Computed values

* YCo4Sn (space group Cmmm, #65): DFT-r2SCAN (remark: another spin order may be lower) total spin moment per formula unit 6.95 μB
* Hf2VSSe5 (space group P3m1, #156): DFT-HSE06 (remark: another spin order may be lower) total spin moment per formula unit 1.00 μB
* L10 PdCd: BEEF-vdW total spin moment per formula unit 0.00 μB
* BaAg2S2 (space group I41/amd): DFT-r2SCAN total spin moment per formula unit 0.00 μB
* Sn3Sb2SeI4 (space group R3m): r2SCAN+rVV10 total spin moment per formula unit 0.00 μB
* DyNi5P2 (space group Immm, #71): DFT-r2SCAN (remark: 4f moments left out; the magnetic order is undecided) total spin moment per formula unit 0.8 μB
* Ag2GeTe3 (space group Imm2, #44): r2SCAN+rVV10 total spin moment per formula unit 0.00 μB
* GaAl4Sb5 (space group I-4, #82): DFT-r2SCAN total spin moment per formula unit 0.00 μB
* CaSn2Bi2 (space group R-3m, #166): DFT-r2SCAN total spin moment per formula unit 0.00 μB
* LaCo2As2 (space group I4/mmm): WC total spin moment per formula unit 1.69 μB
* Mn2CoAl (space group F-43m, #216): DFT-HSE06 (remark: doubtful: the run may have ended in a false, metastable or unconverged electronic or spin state) total spin moment per formula unit 8.50 μB
* Li10CuO4(O2)2 (space group P-4): DFT-r2SCAN total spin moment per formula unit 0.00 μB
* In2Ge3Sb2 (space group Imm2): r2SCAN+rVV10 total spin moment per formula unit 0.00 μB
* Sc4Ti2N (space group I4/mmm): DFT-PBEsol (remark: another spin order may be lower) total spin moment per formula unit 3.14 μB
* La2YTaO7 (space group Cmcm, #63): DFT-PBEsol total spin moment per formula unit 0.00 μB
* SbB4As3O16 (space group I-4): r2SCAN+rVV10 total spin moment per formula unit 0.00 μB
* Ba2OsO5 (space group P4/mmm, #123): DFT-r2SCAN total spin moment per formula unit 0.00 μB
* NaNpF6 (space group Fm-3m, #225): DFT-r2SCAN total spin moment per formula unit 2.0 μB
* Zr2Fe2Al (space group Cmmm, #65): DFT-r2SCAN total spin moment per formula unit 3.23 μB
* Ba2SrWO6 (space group I4/m, #87): r2SCANh total spin moment per formula unit 0.00 μB
* FeSe3O9 (space group Cc, #9): r2SCAN+U total spin moment per formula unit 0.00 μB
* C4H12Br4FeAs (space group F-43m, #216): rVV10 (remark: another spin order may be lower) total spin moment per formula unit 5.00 μB
* HfTi2B6 (space group P6/mmm, #191): r2SCAN+rVV10 total spin moment per formula unit 0.00 μB
* Ba2CuS3 (space group P-6): DFT-r2SCAN (remark: another spin order may be lower) total spin moment per formula unit 1.01 μB
* SrZnSn2 (space group P21/m, #11): DFT-r2SCAN total spin moment per formula unit 0.00 μB
* CoFe (space group C2/m): DFT-PBEsol (remark: doubtful) total spin moment per formula unit 0.56 μB
* CuMg24Cd6GaS32 (space group P-43m): r2SCANh total spin moment per formula unit 0.00 μB
* Tl6Se3I (space group P21/m, #11): r2SCAN+rVV10 total spin moment per formula unit 0.00 μB
* marcasite-type FeSe2 (space group Pnnm, #58): r2SCAN0 total spin moment per formula unit 0.00 μB
* Zr19O4N17 (space group P3m1, #156): DFT-PBEsol total spin moment per formula unit 0.00 μB
* half-Heusler NbCoSb: DFT-PBEsol total spin moment per formula unit 0.00 μB
* CsKPaBr6 (space group P-31c, #163): r2SCAN+rVV10 total spin moment per formula unit 1.00 μB